Calculations on Nb3Cr3C (Fd-3m) with r2SCAN meta-GGA yield a density ρ of 7.81 g cm⁻³, a signed distance to the hull of all other phases (positive above) of 139 meV/atom, a cohesive energy of the solid of 5.45 eV per atom and a density of states at the Fermi energy of 0.19 per eV per atom.
With SCAN, we obtain for Li2SrNb2O7 (I4/mmm) a ΔHf of -2.88 eV per atom.
Calculations on BaSrYNbO6 (P-1) with r2SCAN meta-GGA yield a dNN(Nb–O) of 1.99 angstrom, a dNN(Y–O) of 2.23 angstrom, a dNN(Sr–O) of 2.58 angstrom and a dNN(Ba–O) of 2.74 angstrom.
Calculations on ordered In0.5Ga0.5P0.5Sb0.5 (R3m) with SG4 yield a ΔHf of -0.05 eV per atom.
With r2SCAN meta-GGA, we obtain for Sc2MnAl3 (P63/mmc) an interband imaginary permittivity ε″ at 3 eV of 12 and an interband imaginary permittivity ε″ at 5 eV of 11.
With r²SCAN with HSE06 band edges, we obtain for a nitrogen-on-zinc antisite in Zn4P6ON12 (I-43m) a ZPL energy for electron capture by the 0 charge state of 2.61 eV, a relaxation energy for electron capture in charge state 0 of 1.44 eV, a free-to-bound emission peak (radiative electron capture, initial q = 0) of 1.18 eV and a FWHM at 300 K of the luminescence from electron capture by a centre of charge 0 of 0.75 eV.
Calculations on BAsO3Se (P21) with r²SCAN+rVV10 yield a calculated bandgap energy of 0.75 eV.
Calculations on Pd5Au6Zn (Immm) with r2SCAN meta-GGA yield an intraband plasma frequency of 5.43 eV, an rms Fermi velocity ⟨v_F²⟩^(1/2) of 7.65 ×10⁵ m/s, a resistivity–mean free path product (ρλ) of 13.6 ×10⁻¹⁶ Ω m², a smallest principal plasma frequency of 4.94 eV, a largest principal plasma frequency of 5.90 eV and a product of resistivity and electron mean free path along the most favourable axis of 12.0 ×10⁻¹⁶ Ω m².
With WC, we obtain for KScTe2 (R-3m) a θD from the mean sound velocity of 220.4 K.
Calculations on the interface between NbB and 6H-SiC(000-1) with r2SCAN meta-GGA yield an interface energy E_int of 2.87 J/m².
Calculations on RbAgScCl6 (C2) with r²SCAN+rVV10 yield a magnetic polarization J of 0.044 T.
With r²SCAN+rVV10 and r²SCAN, we obtain for SrAu2GeSe4 (I222) a C44 of 5.5 GPa, a C55 of 14.0 GPa and a C66 of 8.3 GPa.
With r²SCAN+rVV10 and r²SCAN, we obtain for KNdGeS4 (P21) a Froehlich coupling parameter of the electron polaron of 2.91, an Eb (electron polaron) of 85 meV, a Fröhlich α (holes) of 2.81, a binding energy of the hole polaron of 84 meV and an average energy of the polar longitudinal-optic modes of 28 meV.
Calculations on Pm-3n Nb3Sn(110) on Fdd2 Au2O3(010) with r²SCAN+rVV10 yield a minimum atom–atom distance between film and substrate of 1.82 angstrom and an interface dipole Δ of -1.97 eV.
Calculations on the (01-12) surface of CaMg3(CO3)4 (R32) with r2SCAN meta-GGA yield a specific surface energy of 0.79 J/m².
With r2SCAN meta-GGA, we obtain for AgIrRh4Ni2Al8 (Imm2) a ΔHf of -0.84 eV per atom.